DFT results

According to DFT (r2SCAN), a NbRh(11-2) slab in P2/m, #10 has a vacuum work function of 4.39 eV. According to DFT (r2SCAN), a PrTi<sub>2</sub>Al<sub>20</sub>(111) slab in Fd-3m, #227 (terminated by Pr over 3 Al) has a vacuum work function of 3.82 eV. At the DFT (r2SCAN) level, a B-phase vanadium dioxide(100) slab (terminated by O over V and 2 O) shows a vacuum work function of 5.22 eV. Measurements on VO2 (P21/c) find a work function of 4.81 eV. According to r2SCAN+rVV10, an orthorhombic tantalum nickel selenide(021) slab (terminated by Se over Se, Ta, Ni and Se) has a vacuum work function of 5.15 eV. According to DFT (r2SCAN), the (100) surface of Ba2TaAs3 in Cmcm (6.4 Å film) has a vacuum work function of 2.17 eV. At the DFT (r2SCAN) level, a TcAl(101) slab in P4/mmm, #123 shows a vacuum work function of 4.41 eV. At the DFT (r2SCAN) level, a Zr<sub>5</sub>Sn<sub>3</sub>P(10-11) slab in P6<sub>3</sub>/mcm, #193 (terminated by Zr<sub>2</sub>P over ZrSn) shows a vacuum work function of 3.74 eV. At the DFT (r2SCAN) level, a Fe<sub>2</sub>Co<sub>13</sub>(-113) slab in P-1, #2 (terminated by Fe<sub>2</sub>Co<sub>13</sub> over Fe<sub>2</sub>Co<sub>13</sub>) shows a vacuum work function of 5.05 eV. At the DFT (r2SCAN) level, a CoNiAs(110) slab in F-43m, #216 (d<sub>slab</sub> = 9.5 Å) shows a vacuum work function of 4.76 eV. According to DFT (r2SCAN), a HfZr<sub>5</sub>N<sub>5</sub>(201) slab in C2/m, #12 has a vacuum work function of 2.57 eV. According to DFT (r2SCAN), an YbAu<sub>2</sub>Si<sub>2</sub>(101) slab in I4/mmm, #139 (terminated by Au over Si) has a vacuum work function of 4.90 eV. According to DFT (r2SCAN), a Hf<sub>6</sub>NiSb<sub>2</sub>(10-10) slab in P-62m, #189 (terminated by Hf over Sb) has a vacuum work function of 4.10 eV. At the BLYP level, the (0001) surface of Ta2W3Mo2 in R-3m (12.9 Å film) shows a vacuum work function of 3.74 eV. According to DFT (r2SCAN), the (10-10) surface of YNi4B in P6/mmm (ending in Y2Ni2 over NiB) has a vacuum work function of 3.86 eV. According to DFT (r2SCAN), the (0001) surface of SnNbSe2 in P63/mmc (ending in Sn over Se) has a vacuum work function of 3.38 eV. At the r2SCAN+rVV10 level, a Magnéli phase V<sub>6</sub>O<sub>11</sub>(103) slab shows a vacuum work function of 5.02 eV. According to DFT (r2SCAN), a Ba<sub>9</sub>Sn<sub>3</sub>N<sub>2</sub>(0001) slab in P-3m1, #164 (terminated by Sn over 3 Ba) has a vacuum work function of 2.54 eV. According to DFT (r2SCAN), the (11-20) surface of NiCo3Sn6Te6 in R-3 has a vacuum work function of 4.46 eV. At the BEEF-vdW level, the (11-20) surface of Zr2SbP in P63/mmc (7.6 Å film) shows a vacuum work function of 4.23 eV. At the DFT (r2SCAN) level, a Ba<sub>3</sub>Sc<sub>2</sub>TaO<sub>9</sub>(10-10) slab in P-3m1, #164 (terminated by a half-occupied layer of O over BaScO, 2 O and BaTaO) shows a vacuum work function of 5.34 eV. At the DFT (r2SCAN) level, a SrRh<sub>2</sub>Sb<sub>2</sub>(101) slab in P4/nmm, #129 shows a vacuum work function of 3.20 eV. According to DFT (r2SCAN), a Ca<sub>4</sub>IrGa<sub>3</sub>(100) slab in Pmm2, #25 (terminated by Ca<sub>2</sub>IrGa over Ca<sub>2</sub>Ga<sub>2</sub>) has a vacuum work function of 2.97 eV. According to DFT (r2SCAN), a (10-10)-oriented slab of CoNiGe (film thickness ~11 Å, plane indexed on the ordered lattice, Ir replacing the outermost Co atoms) (remark: doubtful) has a vacuum work function of 4.94 eV. According to DFT (r2SCAN), a Ti<sub>2</sub>Ni(110) slab in Fd-3m, #227 (terminated by Ti<sub>2</sub>Ni over Ti) has a vacuum work function of 3.86 eV.